Q: What does r2SCAN+U+rVV10 give for TlSnVI6 [P312]?
A: The unit cell volume (Z = 1) is 362.0 Å³ and the volume per atom is 40.22 Å³.

Q: What does HSEsol give for tetragonal Sc₃Ru₂Au [P4/mmm]?
A: The unit cell volume (6 atoms) is 100.3 Å³.

Q: What does DFT (PBEsol) give for tetragonal YPd₆Si [P4/mmm]?
A: The unit cell volume is 122.7 Å³ and the number of atoms in the cell is 8.

Q: What does PET-MAD-S 1.6 (machine-learned potential) give for monoclinic TaMo₁₀ [C2/m]?
A: The unit cell volume (Z = 2) is 350.9 Å³ and the volume per atom is 15.95 Å³.